Calculated properties

| Formula | Space group | Case | Theory | Remark | Result | observed |
|---|---|---|---|---|---|---|
| silver aluminum selenide | P-4m2 | +1.2% isotropic strain within the (001) plane | M06-SX | - | theoretical E_g (direct) 1.966 eV | unstrained AgAlSe2 (chalcopyrite, I-42d): band gap = 2.55 eV |
| yttrium(III) selenide | C2/m | - | r2SCAN | - | average volume per atom 29 Å³ per atom | - |
| amorphous Si85B15 oxide | - | - | r²SCAN+rVV10 | a learned potential made the glass | average Z*(B) 2.19 e; average Z*(O) -1.58 e; average Z*(Si) 3.19 e | - |
| bixbyite In2O3 | Ia-3 | C on O's site next to Hf on In's site | PBE0 | C_O–Hf_In(+7) may not be converged; C_O(+6) may not be converged | complex binding energy for (C_O-Hf_In)••••••• from C_O•••••• + Hf_In• (positive if bound) -2.38 eV | - |
| K₉O₂Br₃F | P-3m1 | - | r²SCAN+rVV10 | - | wavelength of the dip in R(λ) 660 nm; reflectance at the dip 0.0 % | - |
| CsRbSnSe₂S | C2/m | - | r²SCAN+rVV10 | - | energy above the convex hull 0.0 meV atom⁻¹; E_coh per atom 3.37 eV/atom; ρ 4.01 g/cm3; formation energy with SOC -1.107 eV/atom | - |
| Hg₂Ge₂P₃As | C2 | - | HSEsol | - | theoretical band gap 0.7 eV | - |
| K₂Li₂SeTe | P4mm | ε_[110] = -2.4%, uniaxial | mBEEF | - | total energy per atom referenced to zero strain 2.931 meV atom⁻¹; σ (uniaxial, tension positive) -1.395 GPa | - |
| K₂NaAlP₂ | Ibam | valence-band holes | HSE06+SOC | - | (S²σ/τ)_max at T = 300 K 9.4 ×10¹⁰ W/(m K² s); (S²σ/τ)_max at T = 600 K 20 ×10¹⁰ W/(m K² s); (S²σ/τ)_max at T = 900 K 30 ×10¹⁰ W/(m K² s) | - |
| I4/mmm In(101) on R3m GeTe(11-20) | - | - | r²SCAN+rVV10 | this method failed a lab check: work of separation | ideal work of separation (W_sep) 0.666 J/m² | - |
| strontium monofluorophosphate | P2₁/c | conduction electrons | HSE06+SOC | - | 900 K Seebeck coefficient when doped to 1e+18 carriers per cubic centimeter -542 μV/K; 900 K Seebeck coefficient when doped to 1e+19 carriers per cubic centimeter -346 μV/K; 900 K Seebeck coefficient when doped to 1e+20 carriers per cubic centimeter -162 μV/K | - |
| Ti3CoC4 | Cmmm | - | r2SCAN | - | ρ 5.43 g/cm3; energy relative to competing phases 282 meV atom⁻¹; E_coh per atom 6.61 eV/atom; density of states at the Fermi energy 0.27 per eV per atom | - |